DFT results

- Li3OsBr8 (C222): r2SCAN+rVV10 E(VB) − E(VB−1) in the spin channel of the valence-band maximum 0.00 eV
- LiPuCl<sub>6</sub> (P-31m, no. 162): r2SCAN+rVV10 E(VB) − E(VB−1) in the spin channel of the valence-band maximum 0.00 eV
- monoclinic Li₃Sc₂USe₆ (C2/m): DFT (r2SCAN) E(VB) − E(VB−1) in the spin channel of the valence-band maximum 0.00 eV
- Na<sub>4</sub>CeDy<sub>3</sub>S<sub>8</sub> (R-3m, no. 166): DFT (r2SCAN) E(VB) − E(VB−1) in the spin channel of the valence-band maximum 2.05 eV, absolute VBM↑–VBM↓ separation 2.03 eV
- BaAcFeO<sub>4</sub> (I4mm, no. 107): r2SCAN+U E(VB) − E(VB−1) in the spin channel of the valence-band maximum 0.00 eV
- C<sub>24</sub>H<sub>28</sub>Co<sub>2</sub> (P-1, no. 2): r2SCAN+rVV10 E(VB) − E(VB−1) in the spin channel of the valence-band maximum 1.09 eV
- Sr<sub>9</sub>Co<sub>2</sub>Mn<sub>5</sub>O<sub>21</sub> (C2/c, no. 15): r2SCAN+U E(VB) − E(VB−1) in the spin channel of the valence-band maximum 0.00 eV
- Tl<sub>2</sub>U<sub>2</sub>S<sub>5</sub> (Cmce, no. 64): r2SCAN+rVV10 E(VB) − E(VB−1) in the spin channel of the valence-band maximum 0.07 eV
- Ba<sub>2</sub>TiO<sub>3</sub>F (P4/nmm, no. 129): r2SCAN+U E(VB) − E(VB−1) in the spin channel of the valence-band maximum 0.00 eV
- Li<sub>4</sub>SnIrO<sub>6</sub> (C2, no. 5): DFT (r2SCAN) E(VB) − E(VB−1) in the spin channel of the valence-band maximum 0.23 eV
- BaCaCoF<sub>6</sub> (P-31c, no. 163): r2SCAN+U E(VB) − E(VB−1) in the spin channel of the valence-band maximum 0.00 eV, absolute VBM↑–VBM↓ separation 0.88 eV
- Ag2Zn2Cl7 (C2/m): r2SCAN+rVV10 E(VB) − E(VB−1) in the spin channel of the valence-band maximum 0.00 eV
- tetragonal K₂WBr₂Cl₄ (I4/m): r2SCAN+U+rVV10 E(VB) − E(VB−1) in the spin channel of the valence-band maximum 0.00 eV
- K<sub>2</sub>PaBr<sub>6</sub> (P2<sub>1</sub>/c, no. 14): r2SCAN+rVV10 E(VB) − E(VB−1) in the spin channel of the valence-band maximum 0.00 eV, absolute VBM↑–VBM↓ separation 2.47 eV
- RbCuNpSe<sub>3</sub> (Cmcm, no. 63): r2SCAN+rVV10 E(VB) − E(VB−1) in the spin channel of the valence-band maximum 0.00 eV
- Ca<sub>3</sub>Fe<sub>2</sub>W<sub>2</sub>O<sub>12</sub> (Pm, no. 6): r2SCAN+U E(VB) − E(VB−1) in the spin channel of the valence-band maximum 0.00 eV